Computed values

r2SCAN meta-GGA run on NaLiV₂O₆ (C2/c, No. 15) finished: unit cell volume = 500.0 Å³, number of formula units Z = 4
r2SCAN-L run on IrAsTe (Pmn2₁, No. 31) finished: conventional cell volume (Z = 2) = 126.0 Å³
DFT (PBEsol) run on MgCdAl₄O₈ (F4̄3m, No. 216) finished: unit cell volume = 563.8 Å³, number of atoms in the cell = 56
MACE-MPA-0 (machine-learned potential) run on Ba₂OHI (P1, No. 1) finished: unit-cell volume (10 atoms) = 306.2 Å³, volume per atom = 30.62 Å³
r2SCAN meta-GGA run on AgBeCdInPo₄ (I4̄, No. 82) finished: conventional cell volume = 546.4 Å³, number of formula units Z = 2, volume per atom = 34.15 Å³
r2SCAN+rVV10 run on wurtzite zinc monoselenide (P6₃mc, No. 186) finished: volume of the unit cell (Z = 2) = 89.84 Å³
DFT (PBE) run on ScMgPt₂ (Fm3̄m, No. 225) finished: unit-cell volume (Z = 4) = 272.6 Å³
SevenNet-l3i5 (machine-learned potential) run on CoNi₄Cu (P4/mmm, No. 123) finished: volume of the unit cell (Z = 1) = 65.05 Å³
PET-MAD-S 1.6 (machine-learned potential) run on CdHgSeTe (P4/nmm, No. 129) finished: conventional cell volume (8 atoms) = 209.1 Å³
DFT (PBEsol) run on PdCu₅ (P6̄2m, No. 189) finished: cell volume V (Z = 1) = 71.69 Å³
r2SCAN+rVV10 run on lithium zirconium oxide (Li₂ZrO₃) (C2/c, No. 15) finished: unit cell volume = 488.6 Å³, number of atoms in the cell = 48, volume per atom = 10.18 Å³
PET-OMat-S (machine-learned potential) run on barium aluminum niobate (Ba₂AlNbO₆) (P4/mmm, No. 123) finished: cell volume = 133.3 Å³, number of atoms in the cell = 10
HSE06+D3 run on K₂MnAuF₈ (C2/m, No. 12) finished: volume of the unit cell (24 atoms) = 375.8 Å³
DFT (PBEsol) run on MgNiSc₄O₈ (F4̄3m, No. 216) finished: unit cell volume = 658.6 Å³, number of atoms in the cell = 56
RPBE run on CoNi₃Si₈ (Pmmm, No. 47) finished: volume of the conventional unit cell = 162.3 Å³, number of formula units Z = 1, volume per atom = 13.53 Å³
DFT-LDA run on wurtzite zinc(II) sulfide (P6₃mc, No. 186) finished: unit cell volume (Z = 2) = 75.88 Å³, volume per atom = 18.97 Å³